{"compound": "tetragonal Al₂B₃Sb₅", "space_group": "I4̄m2, No. 119", "system": "(001) plane strained biaxially by +1%", "method": "r²SCAN0", "calculated band gap [eV]": 1.40}
{"compound": "hexagonal GeKSb", "space_group": "P6₃mc, No. 186", "method": "HSE", "calculated band gap [eV]": 0.81}
{"compound": "monoclinic Cu₂SiTe₃", "space_group": "Cc, No. 9", "method": "HSE", "calculated band gap [eV]": 0.87}
{"compound": "trigonal SSe₃Zr₂", "space_group": "P3̄m1, No. 164", "method": "HSE", "calculated band gap [eV]": 1.06}
{"compound": "rhombohedral AsTe₂Tl", "space_group": "R3̄m, No. 166", "method": "HSE06+D3", "calculated band gap [eV]": 0.20, "lab value": "AsTe2Tl (amorphous): optical gap 0.62 eV (300 K)"}
{"compound": "tetragonal CdCsNaSe₂", "space_group": "I4̄m2, No. 119", "method": "HSE", "calculated band gap [eV]": 2.25}
{"compound": "cubic AuCs", "space_group": "Pm3̄m, No. 221", "system": "-3.6% strain along [001], no Poisson relaxation", "method": "r²SCAN", "calculated band gap [eV]": 1.24, "lab value": "unstrained AuCs (CsCl type, Pm-3m): optical gap 2.6 eV (298 K)"}
{"compound": "tetragonal C₄N₄NiZn", "space_group": "P4₂/mcm, No. 132", "method": "r²SCAN", "calculated band gap [eV]": 3.43}
{"compound": "tetragonal MnO", "space_group": "I4̄m2, No. 119", "method": "r²SCAN", "calculated band gap [eV]": 0.61, "lab value": "MnO (Fm-3m): band gap 3.6 eV (298 K)"}
{"compound": "monoclinic Li₂NaNbSe₄", "space_group": "C2, No. 5", "method": "DD-r²SCANH with spin-orbit coupling", "calculated band gap [eV]": 2.34}
{"compound": "hexagonal K₂S", "space_group": "P6₃/mmc, No. 194", "method": "HSEsol", "calculated band gap [eV]": 3.17}
{"compound": "orthorhombic As₂Cs₂GaK", "space_group": "Ibam, No. 72", "method": "DD-r²SCANH with spin-orbit coupling", "calculated band gap [eV]": 1.77}
{"compound": "Hg4(BF4)F", "space_group": "P1", "method": "HSE", "calculated band gap [eV]": 1.71}
{"compound": "tetragonal BrNbO₂", "space_group": "P4mm, No. 99", "method": "r²SCAN+D4", "calculated band gap [eV]": 1.94}
{"compound": "rhombohedral Cl₆Cs₂GaNa", "space_group": "R3̄m, No. 166", "method": "HSE06@PBE", "calculated band gap [eV]": 4.67}
{"compound": "rhombohedral GeO₆SnZn₂", "space_group": "R3, No. 146", "method": "HSE", "calculated band gap [eV]": 3.77}